Simulation summary

r²SCAN gives YIrSi$_3$ [I4mm] a lowest optical phonon at the zone centre (negative if imaginary) of 111.0 cm⁻¹.
r2SCAN+rVV10 predicts that BaHfSb$_2$ [R$\bar{3}$m] has a volume of 31.8 Å³/atom.
r²SCAN gives Zr$_2$TiAl [Fm$\bar{3}$m] a strongest Raman line of 172 cm-1.
r2SCAN+U gives K$_2$FeF$_6$ [C2/m] a mean Bader charge (K) of 0.91 e, a mean Bader charge (Fe) of 2.23 e and a mean Bader charge (F) of -0.68 e.
r²SCAN gives Ba$_3$Au [Pnma] a mean Bader basin volume (Ba) of 47.4 Å³ and a mean Bader basin volume (Au) of 51.5 Å³.
r2SCAN+U fit to orders gives cuprous ferrite [P4$_1$2$_1$2] (transition: Néel) a mean-field Néel temperature by the fit to orders of 911 K, a Curie-Weiss temperature by the fit to orders of -997 K, a magnon bandwidth by the fit to orders of 96 meV and a magnon speed by the fit to orders of 27.7 km/s.
r²SCAN predicts that SrCa$_2$CuF$_8$ [P$\bar{1}$] has a bulk over shear modulus of 2.05, a longitudinal sound speed of 5.10 km/s, a transverse sound speed of 2.77 km/s, a mean sound speed of 3.09 km/s, a Debye temperature of 383 K and a minimum lattice thermal conductivity of 1.0 W/(m K).
GGA-PBEsol predicts that Cs3RhF6 [C2/m] (-1% uniaxial strain along [010]) (remark: doubtful) has a hole mass (harmonic mean over directions) of 9.091 m_e.
DD-RSH-CAM+SOC gives aluminum phosphate [P2/c] a theoretical band gap of 9.43 eV. When AlPO4 (phase not stated) is measured, the optical gap is 8.1 eV.
r²SCAN gives VPt$_9$Zn$_2$ [P4/mmm] an electrons per atom (filled shells, V 3d) of 3.8, a band centre from the Fermi level (filled shells, V 3d) of -2.45 eV, an electrons per atom (filled shells, Pt 5d) of 9.0, a band centre from the Fermi level (filled shells, Pt 5d) of -3.56 eV, an electrons per atom (filled shells, Zn 3d) of 10 and a band centre from the Fermi level (filled shells, Zn 3d) of -7.09 eV.
r2SCAN+rVV10 gives KTlSn$_2$Br$_6$ [R3] an energy above hull of 43 meV/atom, a cohesive energy of 2.97 eV/atom, a density of 4.51 g/cm³ and a formation energy with spin-orbit coupling of -1.038 eV/atom.
r2SCAN with HSE06's shift predicts that glassy SiTe (atomic ratio Si:Te = 11:89) (remark: a learned potential made the glass) has a refractive index at 1550 nm of 4.398.
Boltzmann equation in r2SCAN+rVV10, with Rb's mass set to 300 gives Rb$_2$SiAs$_2$ [Ibam] (temperature: 300, mass of: Rb, mass: 300.0) a share of the lattice thermal conductivity that is tunnelling between modes at 300 K by the Boltzmann equation in r2SCAN, with one element's mass changed of 5.74 %, a share of the heat-carrying phonons' scattering that is by four-phonon collisions at 300 K by the Boltzmann equation in r2SCAN, with one element's mass changed of 12.7 %, a free path beyond which half of the heat is carried at 300 K by the Boltzmann equation in r2SCAN, with one element's mass changed of 13.1 nm, a lattice thermal conductivity along a at 300 K by the Boltzmann equation in r2SCAN, with one element's mass changed of 0.80 W/(m K), a lattice thermal conductivity along b at 300 K by the Boltzmann equation in r2SCAN, with one element's mass changed of 0.59 W/(m K) and a lattice thermal conductivity along c at 300 K by the Boltzmann equation in r2SCAN, with one element's mass changed of 2.61 W/(m K).
r²SCAN gives Sc$_2$MnZrO$_6$ [R3] (on the lattice of Sc2MnTiO6) a largest spin moment on one atom of 4.467 μB.
HSE predicts that a fluorine atom occupying a selenium lattice site in GeAsSe [Pnna] has an emission width at 300 K (hole capture at charge 0) of 0.45 eV.
r2SCAN+U+rVV10 predicts that nickel trifluoride [P2/m] has an energy above hull of 202 meV/atom and a density of 3.64 g/cm³.
r²SCAN predicts that Ta$_3$W (112) [Immm] has a work function of 4.83 eV.
r2SCAN+rVV10 gives the Mössbauer hyperfine parameters of 119Sn in Sn$_2$SbCl$_7$ [C2/c] an isomer shift against CaSnO3 or SnO2 (Sn) of 3.66 mm/s, a quadrupole splitting (Sn) of 1.81 mm/s, a field gradient Vzz (Sn) of -21.5 ×10²¹ V/m² and a field gradient's asymmetry (Sn) of 0.34.
r2SCAN+rVV10 predicts that Sr$_2$GaSbTe$_5$ [Cmc2$_1$] has a mean electron effective mass of 0.20 m_e.
HSE gives a fluorine atom occupying an oxygen lattice site in palladium iodate [Pbca] (site 8c at 0.24 0.72 0.29) a transition level above valence band (+1/0) of 1.34 eV, a transition level below conduction band (+1/0) of 1.51 eV, a transition level above valence band (0/-1) of 1.56 eV and a transition level below conduction band (0/-1) of 1.29 eV.
HSE06 + spin-orbit coupling gives the InAs$_{1-x}$Sb$_x$ (x = 0.125)/In$_{0.3125}$Ga$_{0.6875}$As$_{0.1875}$Sb$_{0.8125}$ heterojunction, coherently strained to (001)-oriented InAs an electron barrier from the first layer into the second of 0.591 eV, a hole barrier from the first layer into the second of -0.426 eV, a theoretical first layer's gap of 0.136 eV and a theoretical second layer's gap of 0.301 eV.
r²SCAN predicts that La2MgPd4Zn3 [P-4m2] has a width of hyperbolic range of 0.00 eV and a mean interband ε2 from 800 to 2500 nm of 45.
r²SCAN predicts that YSb$_3$Si$_4$As$_{16}$Te$_{12}$ [P1] has a bulk modulus of 16 GPa.
mBEEF predicts that SiP$_2$O$_6$F$_2$ [P$\bar{3}$] has a mean electron effective mass of 0.56 m_e.